Pd5GaSi [#123] was studied in DFT (r2SCAN), where its σ_abs/V for a small spherical nanoparticle in water at λ = 400–700 nm equals 16 μm²/μm³ and its σ_abs/V for a small spherical nanoparticle in water at λ = 700–1350 nm equals 4.7 μm²/μm³. Within DFT (r2SCAN), Y6C2S [#12] is found to have a σ_abs/V for a small spherical nanoparticle in water at λ = 400–700 nm of 22 μm²/μm³ and a σ_abs/V for a small spherical nanoparticle in water at λ = 700–1350 nm of 10 μm²/μm³. Y5Sb4Te [Immm] was studied in r2SCAN+rVV10, where its σ_abs/V for a small spherical nanoparticle in water at λ = 400–700 nm equals 12 μm²/μm³ and its σ_abs/V for a small spherical nanoparticle in water at λ = 700–1350 nm equals 4.3 μm²/μm³. Within DFT (r2SCAN), Ba2CuZn4Ga3 [P-4m2] is found to have a σ_abs/V for a small spherical nanoparticle in water at λ = 400–700 nm of 19 μm²/μm³ and a σ_abs/V for a small spherical nanoparticle in water at λ = 700–1350 nm of 5.6 μm²/μm³. SrIr2Zn3 [#191] was studied in DFT (r2SCAN), where its σ_abs/V for a small spherical nanoparticle in water at λ = 400–700 nm equals 24 μm²/μm³ and its σ_abs/V for a small spherical nanoparticle in water at λ = 700–1350 nm equals 3.4 μm²/μm³. Within DFT (r2SCAN), europium oxysulfate [#15] is found to have a σ_abs/V for a small spherical nanoparticle in water at λ = 400–700 nm of 4.1 μm²/μm³ and a σ_abs/V for a small spherical nanoparticle in water at λ = 700–1350 nm of 4.0 μm²/μm³. MgAg9Zn2 [#123] was studied in DFT (r2SCAN), where its σ_abs/V for a small spherical nanoparticle in water at λ = 400–700 nm equals 33 μm²/μm³ and its σ_abs/V for a small spherical nanoparticle in water at λ = 700–1350 nm equals 0.62 μm²/μm³. V3Fe [#225] was studied in DFT (r2SCAN), where its σ_abs/V for a small spherical nanoparticle in water at λ = 400–700 nm equals 10 μm²/μm³ and its σ_abs/V for a small spherical nanoparticle in water at λ = 700–1350 nm equals 3.3 μm²/μm³. Within DFT (r2SCAN), SrNi2Ir [#166] is found to have a σ_abs/V for a small spherical nanoparticle in water at λ = 400–700 nm of 12 μm²/μm³ and a σ_abs/V for a small spherical nanoparticle in water at λ = 700–1350 nm of 3.1 μm²/μm³. Within DFT (r2SCAN), La2PdAl7 [#109] is found to have a σ_abs/V for a small spherical nanoparticle in water at λ = 400–700 nm of 13 μm²/μm³ and a σ_abs/V for a small spherical nanoparticle in water at λ = 700–1350 nm of 4.1 μm²/μm³. IrPt2 [#139] was studied in DFT (r2SCAN), where its σ_abs/V for a small spherical nanoparticle in water at λ = 400–700 nm equals 8.9 μm²/μm³ and its σ_abs/V for a small spherical nanoparticle in water at λ = 700–1350 nm equals 1.7 μm²/μm³. PtAg4Au [#12] was studied in DFT (r2SCAN), where its σ_abs/V for a small spherical nanoparticle in water at λ = 400–700 nm equals 25 μm²/μm³ and its σ_abs/V for a small spherical nanoparticle in water at λ = 700–1350 nm equals 4.4 μm²/μm³. Within DFT (r2SCAN), Ca2Pt3AgGa4 [#115] is found to have a σ_abs/V for a small spherical nanoparticle in water at λ = 400–700 nm of 29 μm²/μm³ and a σ_abs/V for a small spherical nanoparticle in water at λ = 700–1350 nm of 3.8 μm²/μm³. ThRu2SiC [#63] was studied in DFT (r2SCAN), where its σ_abs/V for a small spherical nanoparticle in water at λ = 400–700 nm equals 12 μm²/μm³ and its σ_abs/V for a small spherical nanoparticle in water at λ = 700–1350 nm equals 5.3 μm²/μm³. La2MgRh4Ge3 [#115] was studied in DFT (r2SCAN), where its σ_abs/V for a small spherical nanoparticle in water at λ = 400–700 nm equals 16 μm²/μm³ and its σ_abs/V for a small spherical nanoparticle in water at λ = 700–1350 nm equals 6.5 μm²/μm³. Within DFT (r2SCAN), BaMgGe2 [#62] is found to have a σ_abs/V for a small spherical nanoparticle in water at λ = 400–700 nm of 9.8 μm²/μm³ and a σ_abs/V for a small spherical nanoparticle in water at λ = 700–1350 nm of 5.0 μm²/μm³. Cd2PbAs2 [#164] was studied in r2SCAN+rVV10, where its σ_abs/V for a small spherical nanoparticle in water at λ = 400–700 nm equals 8.0 μm²/μm³ and its σ_abs/V for a small spherical nanoparticle in water at λ = 700–1350 nm equals 1.7 μm²/μm³. Within DFT (r2SCAN), Sr3Au2 [#127] is found to have a σ_abs/V for a small spherical nanoparticle in water at λ = 400–700 nm of 49 μm²/μm³ and a σ_abs/V for a small spherical nanoparticle in water at λ = 700–1350 nm of 5.5 μm²/μm³. Hf2AgZn [#99] was studied in DFT (r2SCAN), where its σ_abs/V for a small spherical nanoparticle in water at λ = 400–700 nm equals 11 μm²/μm³ and its σ_abs/V for a small spherical nanoparticle in water at λ = 700–1350 nm equals 4.8 μm²/μm³. Within DFT (r2SCAN), CaYZnAl [#99] is found to have a σ_abs/V for a small spherical nanoparticle in water at λ = 400–700 nm of 15 μm²/μm³ and a σ_abs/V for a small spherical nanoparticle in water at λ = 700–1350 nm of 7.2 μm²/μm³. Rh4SnAs3 [#44] was studied in DFT (r2SCAN), where its σ_abs/V for a small spherical nanoparticle in water at λ = 400–700 nm equals 13 μm²/μm³ and its σ_abs/V for a small spherical nanoparticle in water at λ = 700–1350 nm equals 4.9 μm²/μm³. Within DFT (r2SCAN), Ag2Au3F6 [#167] is found to have a σ_abs/V for a small spherical nanoparticle in water at λ = 400–700 nm of 4.5 μm²/μm³ and a σ_abs/V for a small spherical nanoparticle in water at λ = 700–1350 nm of 15 μm²/μm³. Hf4CuC3 [#194] was studied in DFT (r2SCAN), where its σ_abs/V for a small spherical nanoparticle in water at λ = 400–700 nm equals 17 μm²/μm³ and its σ_abs/V for a small spherical nanoparticle in water at λ = 700–1350 nm equals 5.5 μm²/μm³. Within DFT (r2SCAN), Ba2PdPaO6 [#123] is found to have a σ_abs/V for a small spherical nanoparticle in water at λ = 400–700 nm of 10 μm²/μm³ and a σ_abs/V for a small spherical nanoparticle in water at λ = 700–1350 nm of 23 μm²/μm³.